Calculated properties

hexagonal Ca-La-Ga compound CaLa₅Ga₃ (P6₃/mcm, No. 193) by DFT (r2SCAN) => ε2^inter(0.5 eV) 57, ε2^inter(0.75 eV) 44, ε2^inter(1 eV) 37, ε2^inter(1.25 eV) 34, ε2^inter(1.5 eV) 33, ε2^inter(2 eV) 25
monoclinic Ba-Pd-Zn compound Ba₂Pd₂Zn (C2/c, No. 15) by DFT (r2SCAN) => ε2^inter(3 eV) 9.2, ε2^inter(5 eV) 4.5
Y6BiSb2As3 (C2/m) by r2SCAN+rVV10 => ε2^inter(3 eV) 11, ε2^inter(5 eV) 9.8
orthorhombic Ca-Ag-Zn compound Ca₂Ag₃Zn (Fmmm, No. 69) by DFT (r2SCAN) => ε2^inter(3 eV) 3.2, ε2^inter(5 eV) 3.7
Zr6As2S (C2/m) by DFT (r2SCAN) => ε2^inter(3 eV) 12, ε2^inter(5 eV) 9.6
hexagonal Sc-Mg-Ag compound ScMg₃Ag₂ (P6₃/mmc, No. 194) by DFT (r2SCAN) => ε2^inter(3 eV) 9.8, ε2^inter(5 eV) 3.4
tetragonal Mg-Au-Bi compound Mg₃Au₂Bi (P4/mmm, No. 123) by DFT (r2SCAN) => ε2^inter(0.5 eV) 96, ε2^inter(0.75 eV) 45, ε2^inter(1 eV) 26, ε2^inter(1.25 eV) 35, ε2^inter(1.5 eV) 29, ε2^inter(2 eV) 13
hexagonal Mg₂Ir₁₂Si₇ (magnesium iridium silicide) (P6̄, No. 174) by DFT (r2SCAN) => ε2^inter(3 eV) 17, ε2^inter(5 eV) 8.9
TaZnAl4 (Pmmm) by DFT (r2SCAN) => ε2^inter(0.5 eV) 22, ε2^inter(0.75 eV) 33, ε2^inter(1 eV) 43, ε2^inter(1.25 eV) 35, ε2^inter(1.5 eV) 32, ε2^inter(2 eV) 35
Lu2Pd2In (P4/mbm) by DFT (r2SCAN) => ε2^inter(0.5 eV) 100, ε2^inter(0.75 eV) 61, ε2^inter(1 eV) 41, ε2^inter(1.25 eV) 25, ε2^inter(1.5 eV) 20, ε2^inter(2 eV) 12
BaPtIn (C2/m) by DFT (r2SCAN) => ε2^inter(0.5 eV) 32, ε2^inter(0.75 eV) 38, ε2^inter(1 eV) 28, ε2^inter(1.25 eV) 27, ε2^inter(1.5 eV) 20, ε2^inter(2 eV) 11
Sr3Ca2Al9 (R-3m) by DFT (r2SCAN) => ε2^inter(0.5 eV) 50, ε2^inter(0.75 eV) 49, ε2^inter(1 eV) 41, ε2^inter(1.25 eV) 28, ε2^inter(1.5 eV) 23, ε2^inter(2 eV) 21
monoclinic Ni₃Te₄ (nickel telluride) (C2/m, No. 12) by DFT (r2SCAN) => ε2^inter(3 eV) 9.4, ε2^inter(5 eV) 5.8
tetragonal Sc-Cu-Ag compound Sc₂Cu₂Ag (P4/mbm, No. 127) by DFT (r2SCAN) => ε2^inter(3 eV) 8.4, ε2^inter(5 eV) 5.9
cubic V-Mn-Ir-Zn compound VMnIrZn (F4̄3m, No. 216) by DFT (r2SCAN) => ε2^inter(0.5 eV) 52, ε2^inter(0.75 eV) 47, ε2^inter(1 eV) 24, ε2^inter(1.25 eV) 14, ε2^inter(1.5 eV) 15, ε2^inter(2 eV) 16
Au7Ge (Fm-3m) by DFT (r2SCAN) => ε2^inter(0.5 eV) 182, ε2^inter(0.75 eV) 119, ε2^inter(1 eV) 62, ε2^inter(1.25 eV) 33, ε2^inter(1.5 eV) 20, ε2^inter(2 eV) 8.0
tetragonal Ti-Co-Au compound Ti₂Co₂Au (P4/mbm, No. 127) by DFT (r2SCAN) => ε2^inter(3 eV) 24, ε2^inter(5 eV) 7.5
YIr2GaB (Cmcm) by DFT (r2SCAN) => ε2^inter(0.5 eV) 55, ε2^inter(0.75 eV) 34, ε2^inter(1 eV) 19, ε2^inter(1.25 eV) 19, ε2^inter(1.5 eV) 24, ε2^inter(2 eV) 16
hexagonal Zr-Ru-Ir-Ga compound Zr₃RuIr₂Ga₃ (P6̄2m, No. 189) by DFT (r2SCAN) => ε2^inter(3 eV) 25, ε2^inter(5 eV) 15
orthorhombic Sr-Ag-Au compound SrAg₄Au₂ (Cmmm, No. 65) by DFT (r2SCAN) => ε2^inter(0.5 eV) 71, ε2^inter(0.75 eV) 32, ε2^inter(1 eV) 17, ε2^inter(1.25 eV) 14, ε2^inter(1.5 eV) 17, ε2^inter(2 eV) 11
hexagonal Ag₅Sb (silver antimonide) (P6̄2m, No. 189) by DFT (r2SCAN) => ε2^inter(0.5 eV) 52, ε2^inter(0.75 eV) 20, ε2^inter(1 eV) 14, ε2^inter(1.25 eV) 22, ε2^inter(1.5 eV) 28, ε2^inter(2 eV) 25
hexagonal Hf₄SiC₂Sb (P6̄m2, No. 187) by DFT (r2SCAN) => ε2^inter(3 eV) 12, ε2^inter(5 eV) 9.0
Ga6Ge5 (R-3c) by DFT (r2SCAN) => ε2^inter(0.5 eV) 6.9, ε2^inter(0.75 eV) 9.7, ε2^inter(1 eV) 16, ε2^inter(1.25 eV) 36, ε2^inter(1.5 eV) 54, ε2^inter(2 eV) 51
monoclinic Nb-Rh-Pt compound Nb₂Rh₅Pt₅ (C2/m, No. 12) by DFT (r2SCAN) => ε2^inter(0.5 eV) 132, ε2^inter(0.75 eV) 83, ε2^inter(1 eV) 66, ε2^inter(1.25 eV) 51, ε2^inter(1.5 eV) 47, ε2^inter(2 eV) 41
Ba2Ag5Ga4 (Fmmm) by DFT (r2SCAN) => ε2^inter(0.5 eV) 59, ε2^inter(0.75 eV) 44, ε2^inter(1 eV) 40, ε2^inter(1.25 eV) 33, ε2^inter(1.5 eV) 26, ε2^inter(2 eV) 15
hexagonal Ho-Mg-Cu compound HoMg₂Cu₉ (P6₃/mmc, No. 194) by DFT (r2SCAN) => ε2^inter(0.5 eV) 162, ε2^inter(0.75 eV) 77, ε2^inter(1 eV) 40, ε2^inter(1.25 eV) 21, ε2^inter(1.5 eV) 12, ε2^inter(2 eV) 8.1
hexagonal Mg-Ag compound Mg₅Ag (P6̄2m, No. 189) by DFT (r2SCAN) => ε2^inter(0.5 eV) 57, ε2^inter(0.75 eV) 24, ε2^inter(1 eV) 32, ε2^inter(1.25 eV) 99, ε2^inter(1.5 eV) 61, ε2^inter(2 eV) 16
ScTiAl2 (P4/mmm) by DFT (r2SCAN) => ε2^inter(3 eV) 13, ε2^inter(5 eV) 8.8
Ca2IrPtGe4 (Amm2) by DFT (r2SCAN) => ε2^inter(0.5 eV) 39, ε2^inter(0.75 eV) 33, ε2^inter(1 eV) 26, ε2^inter(1.25 eV) 15, ε2^inter(1.5 eV) 12, ε2^inter(2 eV) 13
tetragonal Ca-Mg-Pd-Sn compound Ca₂MgPd₃Sn₄ (P4̄m2, No. 115) by DFT (r2SCAN) => ε2^inter(3 eV) 7.6, ε2^inter(5 eV) 5.9
orthorhombic Ta₃CAs (Cmcm, No. 63) by DFT (r2SCAN) => ε2^inter(0.5 eV) 67, ε2^inter(0.75 eV) 41, ε2^inter(1 eV) 42, ε2^inter(1.25 eV) 42, ε2^inter(1.5 eV) 27, ε2^inter(2 eV) 16
hexagonal Ru₉Al₃B₈ (ruthenium aluminum boride) (P6̄2m, No. 189) by DFT (r2SCAN) => ε2^inter(0.5 eV) 9.0, ε2^inter(0.75 eV) 8.5, ε2^inter(1 eV) 15, ε2^inter(1.25 eV) 24, ε2^inter(1.5 eV) 22, ε2^inter(2 eV) 17